Computed values

Within mBEEF, cesium rubidium iodide (Cs2RbI3) (P-3m1) is found to have a unit-cell volume (Z = 1) of 345.9 Å³ and a volume per atom of 57.65 Å³. Within r2SCAN+rVV10, promethium silver antimonide (PmAgSb2) (P4/nmm) is found to have a unit-cell volume of 200.4 Å³ and a number of formula units Z of 2. S1 Te2 Zn3 (I4/mmm) was studied in PET-OMAD-S (machine-learned potential), where its unit-cell volume equals 250.0 Å³ and its number of formula units Z equals 2. CoCN2 (R-3m) was studied in r2SCAN+rVV10, where its unit-cell volume (hexagonal axes) equals 105.4 Å³ and its number of formula units Z equals 3. GeNH6F (R3m) was studied in DFT-LDA, where its unit-cell volume (hexagonal axes) equals 257.1 Å³, its number of atoms in the cell equals 27 and its volume per atom equals 9.521 Å³. Within HSE, the Hf-Zn-Ga compound HfZn3Ga3 (R-3m) is found to have a unit-cell volume (hexagonal axes) of 382.7 Å³ and a number of formula units Z of 3. Within PET-MAD-S 1.6 (machine-learned potential), the Rh-In compound RhIn2 (I4/mcm) (remark: doubtful) is found to have a unit-cell volume (12 atoms) of 253.2 Å³. zirconium indium carbide (Zr2InC) (R-3m) was studied in r2SCAN+rVV10, where its unit-cell volume (hexagonal axes, 12 atoms) equals 218.7 Å³. Within AM05, rhombohedral GeTe is found to have a unit-cell volume (hexagonal axes) of 158.5 Å³ and a number of atoms in the cell of 6. F3 Sb1 (Cmcm) was studied in r²SCAN (remark: doubtful: two programs disagree under PBEsol), where its unit-cell volume (16 atoms) equals 236.7 Å³. Within SG4, the Ba-Pd-In-Al compound BaPdInAl2 (I4mm) is found to have a unit-cell volume (10 atoms) of 232.0 Å³. Within r²SCAN, La1 O1 Sb1 Se2 (Pmn21) is found to have a unit-cell volume of 250.3 Å³ and a number of formula units Z of 2. Within optB88-vdW, lutetium scandium selenide (LuScSe3) (R-3) is found to have a unit-cell volume (hexagonal axes) of 772.5 Å³, a number of formula units Z of 6 and a volume per atom of 25.75 Å³. delta3-MoN was studied in PBE+D3, where its unit-cell volume (Z = 8) equals 158.2 Å³. Within SCAN, Fe2P-type Pd2Ge is found to have a unit-cell volume of 133.3 Å³ and a number of formula units Z of 3. Within r²SCAN, LaIrIn (P-62m) is found to have a unit-cell volume of 209.4 Å³ and a number of atoms in the cell of 9. Within GGA-PBEsol, NbPtAl (F-43m) is found to have a unit-cell volume (Z = 4) of 217.3 Å³ and a volume per atom of 18.11 Å³. Within r2SCAN+rVV10, ordered Mg0.2Hg0.8S (I-4m2) is found to have a unit-cell volume of 498.6 Å³ and a number of atoms in the cell of 20. Within r2SCAN+rVV10, rubidium calcium tin oxide (Rb2CaSnO4) (Pnnm) is found to have a unit-cell volume (Z = 2) of 250.4 Å³ and a volume per atom of 15.65 Å³. Within r²SCAN, ZrTiCrMn2Ni (Cm) is found to have a unit-cell volume (Z = 2) of 178.4 Å³. Pb3Sn2BeTe6 (C2/m) was studied in MACE-MPA-0 (machine-learned potential), where its unit-cell volume (24 atoms) equals 774.6 Å³ and its volume per atom equals 32.28 Å³. Within r²SCAN, cesium potassium gallium oxide (CsK4GaO4) (Pbca) is found to have a unit-cell volume (Z = 8) of 1594 Å³ and a volume per atom of 19.93 Å³. Within GGA-PBE, lithium niobium tungsten oxide (LiNbWO6) (R3) is found to have a unit-cell volume (hexagonal axes, 27 atoms) of 328.1 Å³ and a volume per atom of 12.15 Å³. Within r2SCAN+SOC, Cl5 Cs2 F1 Tc1 (I4mm) is found to have a unit-cell volume of 532.7 Å³ and a number of formula units Z of 2. silver bismuth sulfide (AgBi3S6) (P-1) was studied in GGA-PBEsol, where its unit-cell volume (Z = 1) equals 239.2 Å³. Within r²SCAN, Hf1 O4 Si1 (I41/amd) is found to have a unit-cell volume (24 atoms) of 258.0 Å³. Within MACE-MPA-0 (machine-learned potential), rocksalt RbF (Fm-3m) is found to have a unit-cell volume of 187.1 Å³ and a number of formula units Z of 4. Within DFT-LDA, mercury zinc telluride (HgZn3Te4) (Amm2) is found to have a unit-cell volume of 462.4 Å³, a number of formula units Z of 2 and a volume per atom of 28.90 Å³. Within r²SCAN, CdGaAlSnP4 (I-4) is found to have a unit-cell volume (Z = 2) of 363.4 Å³ and a volume per atom of 22.71 Å³. Within rigid-ion Morse (force field), strontium scandium oxide (Sr2Sc2O5) (P4/mmm) is found to have a unit-cell volume of 133.6 Å³ and a number of atoms in the cell of 9. Within PBE+U, rubidium iron nickel oxide (Rb5Fe2NiO6) (I-42d) is found to have a unit-cell volume (Z = 4) of 1143 Å³ and a volume per atom of 20.41 Å³. A15 Nb3Si (Pm-3n) was studied in PET-OMat-S (machine-learned potential), where its unit-cell volume (Z = 2) equals 134.8 Å³.